{"compound": "thenardite (Na2SO4)", "method": "DFT (r2SCAN)", "conventional cell volume [Å³]": 699.2, "number of formula units Z": 8}
{"compound": "TiCo2Al5", "space_group": "P2/m", "method": "DFT-LDA", "volume of the conventional unit cell (Z = 1) [Å³]": 106.5}
{"compound": "AgCuZnSnTe4", "space_group": "I-4, No. 82", "method": "r²SCAN+rVV10", "unit cell volume [Å³]": 477.6, "number of atoms in the cell": 16, "volume per atom [Å³]": 29.85}
{"compound": "NaCmBr4", "space_group": "P-1, No. 2", "method": "r²SCAN+rVV10", "unit cell volume (12 atoms) [Å³]": 357.0}
{"compound": "CaBi2S4", "space_group": "R-3m, No. 166", "method": "DFT-LDA", "unit cell volume (hexagonal axes, 21 atoms) [Å³]": 503.7, "volume per atom [Å³]": 23.98}
{"compound": "Y8C2BiP3", "space_group": "Amm2", "method": "PET-OMat-S (machine-learned potential)", "unit cell volume [Å³]": 655.1, "number of atoms in the cell": 28}
{"compound": "WNi4", "space_group": "C2/m, No. 12", "method": "PET-OMat-S (machine-learned potential)", "remark": "doubtful", "conventional cell volume [Å³]": 121.5, "number of formula units Z": 2, "volume per atom [Å³]": 12.15}
{"compound": "Sr2ZnSi3", "space_group": "Cm, No. 8", "method": "PET-OMat-S (machine-learned potential)", "unit-cell volume (Z = 2) [Å³]": 274.8, "volume per atom [Å³]": 22.90}